Compound; Symmetry; Functional; E_f [eV atom⁻¹]
Ge2 Rh4 Zn1; P4/mmm, #123; r2SCAN meta-GGA; -0.52
Ni1 P1 Zr2; P2_1/m, #11; r2SCAN meta-GGA; -1.08
Ba1 Rh2 Sb1 Sn1; P4/nmm, #129; r2SCAN meta-GGA; -0.72
PbMgSe2; Pmc21; r2SCAN meta-GGA; -0.97